Calculated properties

cubic CoSi₂(111)/A15 Nb₃Te(111) by r2SCAN+rVV10 => work of separation 3.73 J/m², shortest distance across 2.54 Å, contact potential 1.59 eV
ZrTiCoSi₂ (space group I4̄m2) by SevenNet-l3i5 (machine-learned potential) => lowest optical phonon at the zone centre (negative if imaginary) 113.3 cm⁻¹